First-principles data

- trigonal barium iridium rhodium oxide (BaIrRhO6) (P312), at a pressure of 4 GPa: vdW-DF-C09 (remark: doubtful: the average over energy may be far from the value at the Fermi level itself, and can even change the other way) density of states within about 0.2 eV of the Fermi level 0.624 states/eV per atom
- orthorhombic Mg5Pt6Al intermetallic (Immm), (001) face, 6.2 Å thin film: r2SCAN+SOC density of states within about 0.2 eV of the Fermi level 0.409 states/eV per atom
- triclinic FeSi4P4 (P1), p-type transport: HSE06+SOC highest power factor over relaxation time (300 K) 9.0 ×10¹⁰ W/(m K² s), highest power factor over relaxation time (600 K) 32 ×10¹⁰ W/(m K² s), highest power factor over relaxation time (900 K) 53 ×10¹⁰ W/(m K² s)
- Ca2V2O7(100) (P-1)/BaS3(001) (P-42_1m): r2SCAN+rVV10 with HSE06 band edges valence offset (film less substrate) -3.54 eV, conduction offset (film less substrate) -1.48 eV
- orthorhombic hafnium titanium nitride (HfTi2N) (Cmmm), (100) face, 9.1 Å thin film: r2SCAN+SOC density of states within about 0.2 eV of the Fermi level 0.745 states/eV per atom
- B2 ScIr(111) surface (Pm-3m), terminated by a half layer of Ir, with Sc beneath: DFT (r2SCAN) surface energy 2.32 J/m²
- tetragonal barium gold oxide (BaAu2O4) (I4_1/a), Cl replacing O: hybrid DFT (HSE06) transition level above valence band (+1/0) 2.29 eV, transition level below conduction band (+1/0) 0.81 eV
- rhombohedral lithium scandium titanium oxide (LiScTi2O6) (R3), neutral antisite Sc on the Li sublattice, simulation box of 40 atoms: DFT (PBEsol) calculated widest gap near the Fermi level 3.238 eV, calculated gap between filled and empty levels 0.000 eV
- orthorhombic sodium plutonium bromide (Na2PuBr6) (Pnnm): r2SCAN+U volume 33.6 Å³ per atom
- monoclinic scandium indium gallium nitride (Sc2In2GaN5) (C2/m), (110) face, 12.1 Å thin film: HISS surface ionization energy 5.04 eV
- orthorhombic francium beryllium hydride (Fr2BeH4) (Pnma), neutral Be vacancy, Be-rich conditions: DFT (r2SCAN) change of net moment 0.0 μB
- La4PdC (C2/c): DFT (r2SCAN) resistivity times mean free path along worst axis 39.0 ×10⁻¹⁶ Ω m², spin polarisation of current 13 %
- NiRh5Al4 (P4/mmm): DFT (r2SCAN) elastic constant (C11) 346 GPa, elastic constant (C12) 151 GPa, elastic constant (C13) 157 GPa, elastic constant (C33) 337 GPa, elastic constant (C44) 123 GPa, elastic constant (C66) 130 GPa
- monoclinic Na3Sc2SbSe6 (C2/m): DFT (r2SCAN) hole mass (along a) 0.65 m_e, hole mass (along b) 0.92 m_e, hole mass (normal to the ab plane) 5.5 m_e
- orthorhombic Rb3As2Cl9 (Pnma): hybrid DFT (HSE06) calculated band gap 3.12 eV
- CrPaSiO6 (P-31c): r2SCAN+U mean Bader basin volume (Cr) 8.3 Å³, mean Bader basin volume (Pa) 15.2 Å³, mean Bader basin volume (Si) 2.6 Å³, mean Bader basin volume (O) 11.6 Å³
- monoclinic thallium zirconium sulfide (Tl2ZrS3) (P2_1/m): r2SCAN and r2SCAN+rVV10 static permittivity 27.2
- Pb2MgGeSe3S (Pmm2): PET-OMat-S (machine-learned potential) energy of mixing from Pb2MgGeS4 and Pb2MgGeSe4 in the Pmm2 structure 7.462 meV/atom
- monoclinic potassium copper mercury chloride (K2Cu2HgCl6) (C2/m): r2SCAN+rVV10 energy above hull 53 meV/atom, cohesive energy 2.97 eV/atom, density 3.65 g/cm³, formation energy with spin-orbit coupling -1.261 eV/atom
- I4/mcm Zr2Ni(101) on P-3m1 SrMg2As2(10-11): r2SCAN+rVV10 shortest distance across 2.48 Å, interface dipole 0.94 eV
- TlCaPO4 (P21/m): r2SCAN+rVV10 field gradient Vzz (Tl) 8.95 ×10²¹ V/m², field gradient's asymmetry (Tl) 0.01, field gradient Vzz (Ca) 2.17 ×10²¹ V/m², field gradient's asymmetry (Ca) 0.76, quadrupole coupling size (Ca) 2.14 MHz, highest NQR line (Ca) 0.430 MHz
- MgO(100) (Fm-3m)/CrCl3(0001) (R-3): r2SCAN+rVV10 with HSE06 band edges valence offset (film less substrate) 1.95 eV, conduction offset (film less substrate) 4.73 eV
- hexagonal manganese zinc gallium nitride (Mn4ZnGaN2) (P-6m2): DFT (PBEsol) net moment 0.83 μB per atom
- orthorhombic Ba3SrAsBiO (Imm2): SevenNet-l3i5 (machine-learned potential) energy of formation -1.52 eV per atom